r2SCAN gives Ba2AlSbO6 [R-3m] a conventional cell volume (hexagonal axes, 60 atoms) of 805.2 Å³.

PET-OMAD-S (machine-learned potential) predicts that TaTe4 [P4/mcc] has a cell volume of 288.5 Å³, a number of formula units Z of 2 and a volume per atom of 28.85 Å³.

PBEsol gives Ga4BiSb3 [P-43m] a unit cell volume of 234.2 Å³, a number of atoms in the cell of 8 and a volume per atom of 29.28 Å³.

LDA predicts that AlCu [R-3m] has a volume of the unit cell (hexagonal axes) of 76.98 Å³ and a number of atoms in the cell of 6.

HSE06 gives Na2SnI2Cl2 [Cmmm] a unit cell volume (14 atoms) of 461.1 Å³.

PET-OMat-S (machine-learned potential) gives SrCdGe2As4 [P1] a unit-cell volume of 638.6 Å³ and a number of atoms in the cell of 24.

r2SCAN+rVV10 predicts that InSnBi [Pnma] has a conventional cell volume of 349.2 Å³ and a number of atoms in the cell of 12.

r2SCAN predicts that CrTiNb10Te16 [Pm] has a cell volume V of 745.4 Å³ and a number of formula units Z of 1.

PET-OMat-S (machine-learned potential) gives W3Ge2Si4 [Cm] a cell volume (18 atoms) of 256.2 Å³ and a volume per atom of 14.24 Å³.

r2SCAN gives YPbO2Cl [I4mm] a unit cell volume of 194.6 Å³, a number of atoms in the cell of 10 and a volume per atom of 19.46 Å³.

r2SCAN+rVV10 gives MgZn2Te2Se [P3m1] a cell volume (12 atoms) of 330.2 Å³.

r2SCAN predicts that Sn3Ge3C2 [R3m] has a conventional cell volume (hexagonal axes, 24 atoms) of 467.4 Å³.

r2SCAN gives MgHfN2 [I41/amd] a volume of the unit cell (Z = 4) of 178.4 Å³ and a volume per atom of 11.15 Å³.

r2SCAN predicts that TiPtPd2Si4 [Pm] (remark: doubtful: it relaxed to a cell whose proportions differ from the given one's by over 8%) has a volume of the conventional unit cell (8 atoms) of 122.0 Å³.

MACE-MPA-0 (machine-learned potential) gives YCuSnS3 [Ama2] a volume of the conventional unit cell of 535.2 Å³ and a number of atoms in the cell of 24.

HSE12s predicts that Mg4RhAg [P4/mmm] has a unit-cell volume of 108.9 Å³ and a number of formula units Z of 1.

PET-OMat-S (machine-learned potential) gives AsP3 [R3] a volume of the conventional unit cell (hexagonal axes, Z = 3) of 247.2 Å³ and a volume per atom of 20.60 Å³.

SevenNet-l3i5 (machine-learned potential) gives monoclinic yttrium sesquioxide a cell volume V (Z = 6) of 424.5 Å³.

r2SCAN predicts that Fe (elemental iron) [Fm-3m] (remark: doubtful) has a cell volume of 39.71 Å³, a number of atoms in the cell of 4 and a volume per atom of 9.928 Å³.

r2SCAN gives Mg2Pd4Sn3 [C2/m] a volume of the unit cell of 331.2 Å³ and a number of formula units Z of 2.

LDA gives GeSi2 [C2/m] a unit cell volume (Z = 8) of 485.2 Å³.

r2SCAN+rVV10 gives Rb4PbP2S8 [Ibam] a volume of the unit cell of 1627 Å³ and a number of formula units Z of 4.

r2SCAN predicts that Ni3B4 [Immm] has a unit cell volume (14 atoms) of 109.5 Å³ and a volume per atom of 7.820 Å³.

r2SCAN+D3(BJ) gives ScTiAl6 [P-6m2] a unit cell volume (8 atoms) of 128.2 Å³ and a volume per atom of 16.03 Å³.

BEEF-vdW gives TaW2Co [Fm-3m] (remark: not the ground state) a unit cell volume (Z = 4) of 248.0 Å³.

PBEsol predicts that Cr3O [P-31c] has a cell volume V (Z = 4) of 159.0 Å³ and a volume per atom of 9.938 Å³.

r2SCAN-L predicts that ordered AgInTe0.5Se1.5 [C2] has a unit cell volume of 478.5 Å³ and a number of atoms in the cell of 16.

r2SCAN+U predicts that V2W2O11 [P21/c] has a unit cell volume (60 atoms) of 843.6 Å³.

PBEsol gives Ti3In [Pm-3n] a cell volume of 139.0 Å³ and a number of formula units Z of 2.

LDA gives PbZrSe3 [Pm-3m] a cell volume V (5 atoms) of 134.3 Å³.

HSE06 predicts that high-temperature hexagonal barium aluminum oxide has a volume of the unit cell (14 atoms) of 208.8 Å³.

LDA gives Cd2Al3InO8 [R-3m] a cell volume V (hexagonal axes) of 462.9 Å³, a number of formula units Z of 3 and a volume per atom of 11.02 Å³.